First-principles data

DFT-r2SCAN gives MgNiAl (space group Pnma) a unit cell volume of 180.2 Å³ and a number of formula units Z of 4.
DFT-r2SCAN predicts that CaMn2Bi2 (space group P21/m) (remark: not the ground state) has a unit cell volume (10 atoms) of 261.3 Å³.